First-principles data

With DFT (PBEsol), we obtain for CaWMnP2 [I-4m2] a cell volume (10 atoms) of 161.4 Å³ and a volume per atom of 16.14 Å³.
Calculations on SrLa4Pt4 [Pnma] with DFT (r2SCAN) yield a cell volume of 954.7 Å³ and a number of formula units Z of 4.
Calculations on SnWS4 [P2/m] with DFT (LDA) yield a cell volume (6 atoms) of 118.5 Å³ and a volume per atom of 19.76 Å³.
With DFT (r2SCAN), we obtain for cubic Mg2Sn a cell volume (12 atoms) of 309.1 Å³.
Calculations on Ba2ZnAsSb [P21/m] with hybrid DFT (HSE06) yield a cell volume of 354.8 Å³ and a number of atoms in the cell of 10.
With vdW-DF2, we obtain for CsGeFBr2 [P21/m] a cell volume of 325.4 Å³, a number of atoms in the cell of 10 and a volume per atom of 32.54 Å³.
With MS2, we obtain for AlB2-type VB2 [P6/mmm] a cell volume of 23.37 Å³ and a number of formula units Z of 1.
Calculations on MgZnO2 [Cm] with DFT (LDA) yield a cell volume of 93.02 Å³ and a number of formula units Z of 2.